Simulation summary

At the MACE-MPA-0 (machine-learned potential) level, Ti2NbGe2Si4 (#21) shows a unit-cell volume (Z = 2) of 266.1 Å³.
According to HSE06, CsKTa2O6 (#225) has a cell volume of 530.0 Å³, a number of atoms in the cell of 40 and a volume per atom of 13.25 Å³.
According to SevenNet-l3i5 (machine-learned potential), Sr3Zn6Al3Si2Ge (#5) has a unit cell volume (Z = 2) of 606.4 Å³.
According to HSE06+D3, CuGeO3 (C2/m) (remark: not the ground state) has a volume of the conventional unit cell of 232.4 Å³, a number of formula units Z of 4 and a volume per atom of 11.62 Å³.
According to r²SCAN+rVV10, Rb3Cu3P2 (#166) has a unit-cell volume (hexagonal axes) of 599.0 Å³ and a number of atoms in the cell of 24.
At the PET-OMat-S (machine-learned potential) level, Pd2Co2GeSi3 (#6) shows a unit cell volume (8 atoms) of 110.3 Å³.
According to PBEsol, CoAgSn2 (#164) has a conventional cell volume (4 atoms) of 76.40 Å³.
According to PBEsol, Mg2CdP2 (#156) has a conventional cell volume (Z = 1) of 97.98 Å³.